FeRuScZr (F$\bar{4}$3m) was studied in DFT-r2SCAN, where its P(E$_F$) equals -6 %.